Formula & Symmetry & Functional & Remark & Result \\
\hline
Hf4Se3S5 & Cm & PBE+D3(BJ) & - & unit cell volume 546.9 Å³; number of formula units Z 2 \\
MnAg7 & Fm-3m & r²SCAN & - & unit cell volume (Z = 4) 549.4 Å³; volume per atom 17.17 Å³ \\
Cr$_2$VP$_3$ & P6$_3$/mmc & r²SCAN & - & unit cell volume (12 atoms) 171.0 Å³ \\
CoFe2S4 & Imma & r²SCAN & - & unit cell volume (Z = 4) 458.1 Å³ \\
CeNbO4 & I41/a & PBEsol & - & unit cell volume (Z = 4) 316.1 Å³; volume per atom 13.17 Å³ \\
Dy5Ni2In4 & Pbam & PBE & - & unit cell volume 515.7 Å³; number of atoms in the cell 22 \\
MnNaTeO$_6$ & P-31c & r²SCAN & - & unit cell volume (18 atoms) 225.0 Å³; volume per atom 12.50 Å³ \\
VMoO2 & P-3m1 & PBE & doubtful & unit cell volume 38.68 Å³; number of atoms in the cell 4 \\
Ga$_2$InMn$_2$ & Cmmm & HSE06 & not the ground state; doubtful: it relaxed to a cell whose proportions differ from the given one's by over 8% & unit cell volume (10 atoms) 182.3 Å³ \\
AuAgCs$_2$F$_6$ & I4/mmm & r²SCAN+rVV10 & - & unit cell volume (20 atoms) 369.2 Å³ \\
VNb$_3$Se$_6$ & P6$_3$22 & PBEsol & - & unit cell volume 387.0 Å³; number of atoms in the cell 20 \\
Ru3CuAl4 & P2/m & MACE-MPA-0 (machine-learned potential) & - & unit cell volume (Z = 1) 110.0 Å³; volume per atom 13.75 Å³ \\
RhCoW & Imm2 & PBEsol & - & unit cell volume 78.48 Å³; number of atoms in the cell 6; volume per atom 13.08 Å³ \\
Cu$_2$BaGe & P6$_3$/mmc & r²SCAN & - & unit cell volume 176.2 Å³; number of atoms in the cell 8 \\
ReFeS$_4$ & P2/m & PBEsol & - & unit cell volume (6 atoms) 86.20 Å³ \\
Ru7Rh & Fm-3m & GFN1-xTB (tight binding) & - & unit cell volume (Z = 4) 450.0 Å³ \\